Q: What does DFT-PBEsol give for orthorhombic TaNb₂W₃ in Amm2, no. 38?
A: The unit-cell volume is 197.7 Å³, the number of atoms in the cell is 12 and the volume per atom is 16.47 Å³.

Q: What does DFT-r2SCAN give for orthorhombic SrCu₂Ga₂Al in Cmcm, no. 63?
A: The unit cell volume (24 atoms) is 430.6 Å³.

Task: estimate the DFT-PBEsol result for orthorhombic FeSO₄ in Cmcm, no. 63.
Answer: unit cell volume 266.6 Å³ and number of atoms in the cell 24

Task: estimate the DFT-PBEsol result for orthorhombic Zn₃SSe₂ in Immm, no. 71.
Answer: cell volume 209.6 Å³, number of atoms in the cell 12 and volume per atom 17.47 Å³

Q: What does DFT (LDA) give for NiAs-type MnTe?
A: The cell volume (4 atoms) is 85.89 Å³.

Task: estimate the DFT-r2SCAN result for rhombohedral Li₂Lu₂Y₄N₇ in R3m, no. 160.
Answer: cell volume V (hexagonal axes) 594.9 Å³ and number of atoms in the cell 45

Q: What does r2SCAN+D4 give for 3R-MoS₂ in R3m, no. 160?
A: The cell volume V (hexagonal axes) is 163.1 Å³ and the number of formula units Z is 3.

Q: What does DFT-HSE06 give for orthorhombic BaTiRhP₂ in F222, no. 22?
A: The unit cell volume (20 atoms) is 410.4 Å³.

Task: estimate the Stillinger-Weber (force field) result for Cd6ZnSTe6 in Cm.
Answer: cell volume 887.6 Å³ and number of atoms in the cell 28

Q: What does EAM (force field) give for hexagonal close-packed V (remark: doubtful: it relaxed to a cell whose proportions differ from the given one's by over 8%)?
A: The cell volume is 30.74 Å³ and the number of atoms in the cell is 2.

Task: estimate the r2SCAN+rVV10 result for orthorhombic Pb₂(HF₂)F₃ in Cmcm, no. 63.
Answer: cell volume V 691.2 Å³ and number of formula units Z 4

Q: What does DFT-HSE06 give for monoclinic ZnSiPAs in Cc, no. 9?
A: The unit cell volume is 324.0 Å³ and the number of atoms in the cell is 16.